{"formula": "A15 Mo₃Al", "xc": "MS1", "cell volume V [Å³]": 120.7, "number of formula units Z": 2}
{"formula": "FeRuB₂", "sg": "Imm2", "xc": "hybrid DFT (HSE06)", "volume of the conventional unit cell (8 atoms) [Å³]": 73.79, "volume per atom [Å³]": 9.224}
{"formula": "CeMg₅Ru₄", "sg": "P4/m", "xc": "DFT (r2SCAN)", "cell volume (10 atoms) [Å³]": 166.8}
{"formula": "CsCl-type CsI", "sg": "Pm-3m", "xc": "HSE06+D3", "volume of the conventional unit cell [Å³]": 90.22, "number of atoms in the cell": 2}
{"formula": "CaZrN₂", "sg": "I4̄2d", "xc": "DFT (r2SCAN)", "volume of the unit cell (Z = 4) [Å³]": 266.8, "volume per atom [Å³]": 16.67}
{"formula": "Fe₅Sn", "sg": "C2/m", "xc": "DFT (r2SCAN)", "conventional cell volume (Z = 2) [Å³]": 157.3}
{"formula": "Ni₅Ga₂Sb", "sg": "I4/mmm", "xc": "DFT (PBEsol)", "unit-cell volume (Z = 2) [Å³]": 194.8, "volume per atom [Å³]": 12.18}
{"formula": "Tl₃TaSe₄", "sg": "I4̄3m", "xc": "r2SCAN+rVV10", "cell volume V (16 atoms) [Å³]": 489.8, "volume per atom [Å³]": 30.61}
{"formula": "Nb", "sg": "Cccm", "xc": "DFT (PBEsol)", "unit-cell volume [Å³]": 215.4, "number of atoms in the cell": 12}
{"formula": "SrRhZn₄", "sg": "Pmma", "xc": "DFT (r2SCAN)", "unit cell volume [Å³]": 231.5, "number of formula units Z": 2}
{"formula": "W₂Mo₂Se₅Te₃", "sg": "P3m1", "xc": "PBE+D3(BJ)", "cell volume [Å³]": 256.6, "number of atoms in the cell": 12}
{"formula": "Cs₂SrCo₂F₈", "sg": "R3̄m", "xc": "PBE+U", "volume of the conventional unit cell (hexagonal axes) [Å³]": 780.8, "number of formula units Z": 3, "volume per atom [Å³]": 20.02}
{"formula": "SrZrPt₄", "sg": "F4̄3m", "xc": "DFT (PBEsol)", "unit-cell volume [Å³]": 437.0, "number of atoms in the cell": 24}
{"formula": "La₃Al₄Sn₂", "sg": "P6̄2m", "xc": "DFT (r2SCAN)", "cell volume [Å³]": 228.9, "number of atoms in the cell": 9}
{"formula": "Mg₄NiRh", "sg": "Cmmm", "xc": "DFT-LDA", "cell volume V [Å³]": 194.0, "number of atoms in the cell": 12, "volume per atom [Å³]": 16.17}
{"formula": "CsKMnCl₄Br₂", "sg": "I4̄m2", "xc": "MACE-MPA-0 (machine-learned potential)", "unit cell volume [Å³]": 571.2, "number of atoms in the cell": 18}
{"formula": "FeTa₃O₆F₆", "sg": "P2₁/c", "xc": "r2SCAN+U+rVV10", "volume of the conventional unit cell (Z = 2) [Å³]": 439.4}
{"formula": "Pt₂CuAl", "sg": "P4/mmm", "xc": "optPBE-vdW", "volume of the conventional unit cell (Z = 1) [Å³]": 57.17}
{"formula": "SnGeSi₄O₁₂", "sg": "C2", "xc": "rigid-ion Morse (force field)", "volume of the conventional unit cell (36 atoms) [Å³]": 417.8, "volume per atom [Å³]": 11.61}
{"formula": "ZrV₆Fe₂", "sg": "C2/m", "xc": "DFT (PBEsol)", "unit cell volume (18 atoms) [Å³]": 234.4, "volume per atom [Å³]": 13.02}
{"formula": "Pd₃Sn", "sg": "P6₃/mmc", "xc": "SevenNet-0 (machine-learned potential)", "unit cell volume (Z = 2) [Å³]": 132.5, "volume per atom [Å³]": 16.56}
{"formula": "C₁₇H₁₁IN₆", "sg": "Cc", "xc": "r2SCAN+rVV10", "volume of the unit cell [Å³]": 1702, "number of formula units Z": 4}
{"formula": "cubic K₃Sb", "sg": "Fm3̄m", "xc": "MS2", "unit cell volume (Z = 4) [Å³]": 603.4}
{"formula": "CsCr₃Te₃", "sg": "P6₃/m", "xc": "r2SCAN+rVV10", "unit-cell volume [Å³]": 411.5, "number of formula units Z": 2}
{"formula": "MoBr₃", "sg": "Pm3̄m", "xc": "DFT (r2SCAN)", "remark": "not the ground state; doubtful: the run may have ended in a false, metastable or unconverged electronic or spin state", "cell volume V (Z = 1) [Å³]": 131.5, "volume per atom [Å³]": 32.89}
{"formula": "SrHfAs₂O₈", "sg": "P3̄m1", "xc": "r2SCAN+D3(BJ)", "unit cell volume (Z = 1) [Å³]": 179.1}
{"formula": "HfNb₂WC₄", "sg": "Cm", "xc": "PET-OMat-S (machine-learned potential)", "conventional cell volume [Å³]": 182.5, "number of formula units Z": 2}
{"formula": "LaAuBi₂", "sg": "I4/mmm", "xc": "r2SCAN+rVV10", "cell volume [Å³]": 442.6, "number of formula units Z": 4}
{"formula": "Cs₅BiO", "sg": "Immm", "xc": "r2SCAN+rVV10", "cell volume [Å³]": 599.6, "number of formula units Z": 2, "volume per atom [Å³]": 42.83}
{"formula": "CrMoO₄", "sg": "Cmm2", "xc": "DFT (r2SCAN)", "volume of the conventional unit cell [Å³]": 249.1, "number of formula units Z": 4, "volume per atom [Å³]": 10.38}
{"formula": "SrO", "sg": "P63/mmc", "xc": "vdW-DF2", "conventional cell volume (Z = 2) [Å³]": 86.79}
{"formula": "MgIn2Se4", "sg": "I-4", "xc": "DFT (PBEsol)", "cell volume [Å³]": 389.8, "number of formula units Z": 2}